First-principles data

LiNpBe2H8 in P-3m1 was studied in r²SCAN shifted to the HSE06 gap, where its calculated absorption onset energy minus bandgap equals 0.03 eV, its threshold energy for direct absorption of 10 per micrometer equals 3.86 eV, its linear absorption coefficient (direct transitions, 589 nm) equals 0.00 per μm and its ideal PCE at 0.5 μm absorber thickness (direct transitions only) equals 11.4 %.

FrSrSb in P4/nmm, no. 129 was studied in r²SCAN+rVV10, where its Fr-site Vzz equals -1.60 ×10²¹ V/m², its (Vxx − Vyy)/Vzz at the Fr site equals 0.00, its Sr-site Vzz equals 3.41 ×10²¹ V/m², its (Vxx − Vyy)/Vzz at the Sr site equals 0.00, its magnitude of CQ(Sr) equals 25.1 MHz and its maximum strontium nuclear quadrupole resonance (NQR) frequency equals 4.19 MHz.